DFT results

Calculations on F6RhSr (R-3) with r2SCAN yield a volume of the conventional unit cell (hexagonal axes, Z = 3) of 371.8 Å³.

With PBEsol, we obtain for Ge2Ni5PtSi4 (Pm) a volume of the conventional unit cell (12 atoms) of 148.4 Å³.

With r²SCAN+rVV10, we obtain for Cs2H6MgNi (I4/mmm) a unit cell volume (Z = 2) of 278.6 Å³.

Calculations on Sn2GeSSe5 (P3m1) with PET-MAD-S 1.6+D3(BJ) (machine-learned potential) yield a unit cell volume (Z = 1) of 219.2 Å³.

With PBE, we obtain for ScNi6Bi2 (P3m1) a unit-cell volume of 267.7 Å³ and a number of atoms in the cell of 18.

Calculations on wurtzite zinc monoselenide (P63mc) with PBEsol yield a conventional cell volume (Z = 2) of 89.39 Å³.

With r2SCAN, we obtain for Li4Ga7Nb5O10 (P-6m2) a volume of the conventional unit cell of 312.0 Å³ and a number of formula units Z of 1.

Calculations on O4SiZr (Cmmm) with SevenNet-0 (machine-learned potential) yield a cell volume of 126.3 Å³, a number of formula units Z of 2 and a volume per atom of 10.52 Å³.

With r²SCAN+rVV10, we obtain for F5K2Lu (Cmcm) a unit cell volume (Z = 4) of 520.0 Å³.

With r²SCAN+rVV10, we obtain for Cs3Sc2I2Cl7 (C2/c) a cell volume of 1826 Å³ and a number of atoms in the cell of 56.

Calculations on MgY6Zn (I4/mmm) with r2SCAN yield a unit cell volume of 468.6 Å³ and a number of formula units Z of 2.

With PET-OMAD-S (machine-learned potential), we obtain for wurtzite boron monoarsenide a unit-cell volume of 54.61 Å³, a number of formula units Z of 2 and a volume per atom of 13.65 Å³.

Calculations on LuRbSe2 (P63/mmc) with r2SCAN yield a unit-cell volume (Z = 2) of 237.8 Å³.

Calculations on K3Zn2MnF9 (P4/mmm) with r²SCAN+U yield a unit-cell volume (Z = 1) of 206.5 Å³ and a volume per atom of 13.77 Å³.

With rVV10, we obtain for GePb3C3Sn (Pmm2) a volume of the conventional unit cell of 177.8 Å³, a number of formula units Z of 1 and a volume per atom of 22.23 Å³.

Calculations on O48Si16TiW7 (C2) with r²SCAN+U yield a volume of the unit cell (Z = 2) of 1764 Å³.

Calculations on FeZn (P4/mmm) with r2SCAN yield a unit cell volume of 25.02 Å³ and a number of atoms in the cell of 2.

Calculations on AlNi3U2 (P63/mmc) with r2SCAN (remark: doubtful) yield a unit cell volume of 181.5 Å³, a number of atoms in the cell of 12 and a volume per atom of 15.13 Å³.

Calculations on vacancy-ordered double perovskite cesium hexabromotellurate(IV) (Fm-3m) with MS-PBEl yield a volume of the unit cell of 1561 Å³ and a number of formula units Z of 4.

Calculations on Mn3CoNi2 (P4/mmm) with r2SCAN yield a conventional cell volume of 72.90 Å³ and a number of formula units Z of 1.

Calculations on Pd5SiZn2 (Pbam) with r2SCAN yield a volume of the conventional unit cell of 225.3 Å³ and a number of formula units Z of 2.

With HSE06, we obtain for MgZnS2 (I-42d) a cell volume V of 341.0 Å³ and a number of formula units Z of 4.

With SevenNet-0 (machine-learned potential), we obtain for Mg3RhSc4 (P4/mmm) (remark: doubtful: it relaxed to a cell whose proportions differ from the given one's by over 8%) a unit-cell volume of 172.4 Å³ and a number of formula units Z of 1.

Calculations on HfNb4 (C2/m) with r²SCAN+SOC yield a unit cell volume (10 atoms) of 187.6 Å³.